[r2SCAN meta-GGA] filled skutterudite CaRu4As12: B0 = 133 GPa
[r2SCAN meta-GGA] La5Si2B8 (P4/mbm): spectral position of the reflectivity minimum = 410 nm, reflectance at the dip minimum = 34 %
[r2SCAN meta-GGA] Sc2IrO6 (P42/mnm): average Bader charge of Sc = 2.13 e, average Bader charge of Ir = 2.36 e, average Bader charge of O = -1.10 e
[r2SCAN+U] CaVF6 (P-1): elastic stiffness constant C11 = 22.7 GPa, elastic stiffness constant C12 = -12.8 GPa, elastic stiffness constant C13 = 9.0 GPa, elastic stiffness constant C22 = 25.7 GPa, elastic stiffness constant C23 = 10.2 GPa, elastic stiffness constant C33 = 43.5 GPa
[r2SCAN meta-GGA] BaLa2Cu6 (P6/mmm): bare Drude plasma energy = 4.57 eV, smallest principal value of unscreened ħω_p = 3.63 eV, lowest plasmon energy ħω_pl = 10.81 eV, plasmonic quality factor −ε1/ε2 at 633 nm = 0.94, solar energy absorption of an opaque layer = 36 %, visible light transmittance of a 10 nm film = 43 %
[r2SCAN meta-GGA] MgIr6Al5 (Immm): Fermi-level density of states g(EF) in the presence of SOC = 0.10 per eV per atom, cohesive energy per atom with spin-orbit coupling (SOC) = 5.80 eV atom⁻¹
[r2SCAN meta-GGA] LaPd4Zn2Al (R-3m): average volume per atom = 17 Å3/atom
[GFN1-xTB (tight binding)] Al3P2As (Pmm2): min. optical phonon freq. at Γ (imag. as negative) = 63.32 cm-1
[r2SCAN+SOC] AuInTe2 (I-42m): intrinsic conductivity normalised by the relaxation time τ at 900 K = 0.0025 ×10¹⁸ per Ω m s
[r2SCAN meta-GGA] WMnB (C2/m): mean atoms-in-molecules (AIM) basin volume for W = 14.7 Å³, mean atoms-in-molecules (AIM) basin volume for Mn = 10.7 Å³, mean atoms-in-molecules (AIM) basin volume for B = 8.0 Å³
[r2SCAN meta-GGA] ZrTa2Nb3 (P4/mmm): average Bader charge of Zr = 0.72 e, average Bader charge of Ta = -0.14 e, average Bader charge of Nb = -0.15 e
[r2SCAN+rVV10] NaAgBr4 (P2_1/c): me* (17° from c*) = 0.64 m0, electron effective mass at 17° from the a axis = 0.97 m0, b-axis electron effective mass = 3.1 m0
[r2SCAN+rVV10] CaSbAs (Cmcm): closest As–As contact distance = 2.55 Å, closest Sb–Sb contact distance = 3.01 Å, shortest Ca–As bond length = 3.14 Å
[PET-OMat-S (machine-learned potential)] V2AuC (R-3m): average volume per atom = 13 Å3/atom
[r2SCAN meta-GGA] RuAs3 (0 0 1) surface (P-1), 11.6 Å thick layer: work function = 4.9 eV
[r2SCAN+rVV10] La3SiSb (Cmmm): number of 5s electrons per antimony atom in filled states = 1.5, antimony 5s band centre (filled states only, Fermi level at zero) = -9.17 eV, number of 5p electrons per antimony atom in filled states = 3.6, antimony 5p band centre (filled states only, Fermi level at zero) = -2.44 eV